CuPd (110)/scheelite-structured CaMoO$_4$ (112) | r2SCAN+rVV10 | spacing: 1.59 Å
Pt (111)/scheelite-structured CaWO$_4$ (001) | r2SCAN+rVV10 | spacing: 2.25 Å
CuPd (110)/SiO$_2$ (100) (rutile type) | r2SCAN+rVV10 | spacing: 2.85 Å
Au(001) on WO3(010) (monoclinic tungsten trioxide structure) | r2SCAN+rVV10 | spacing: 1.88 Å